First-principles data

NaLaO$_2$ (sodium lanthanum oxide) [I4$_1$/amd, no. 141]
functional: hybrid DFT (HSE06)
computed direct gap E$_g$^dir: 4.55 eV
crystal density: 4.91 g/cm^3

Li2NiVO4 [Cm]
functional: r2SCAN linear response, Monte Carlo
Néel temperature from linear-response theory: 178 K

Na2CrF6 [P42/mnm]
functional: DFT (r2SCAN)
E$_f$: -3.0 eV per atom

B2 RuHf
functional: SCAN
near-Fermi-level density of states (DOS, window half-width ≈ 0.2 eV): 0.187 states/eV per atom
average band velocity magnitude at E$_F$: 7.961 10⁵ m/s

NbWO4 [Cmmm], (100) surface, 3.5 Å film
functional: DFT (LDA)
remark: doubtful: it includes the strain energy of another functional's geometry
specific surface energy: 1.8 J m-2

NaNi$_2$AlO$_6$ [P312, no. 149]
functional: r2SCAN+rVV10
crystal density: 3.91 g/cm^3
E$_{coh}$: 4.94 eV per atom

ordered ZnS$_{0.5}$Te$_{0.5}$ [R3m, no. 160]
functional: PET-OMAD-S (machine-learned potential)
bulk modulus: 58 GPa

T2-MgAl$_2$C$_2$, uniaxial strain ε = +1% along [11$\bar{2}$0]
functional: DFT (PBEsol)
polycrystalline longitudinal elastic wave velocity v$_l$: 9.364 km s⁻¹
polycrystalline shear wave velocity: 5.618 km s⁻¹
Θ$_D$ (elastic): 821.1 K